First-principles data

| formula | symmetry | theory | unit cell volume (Z = 1) [Å³] |
|---|---|---|---|
| SrPtWO6 | P312, no. 149 | r²SCAN | 127.3 |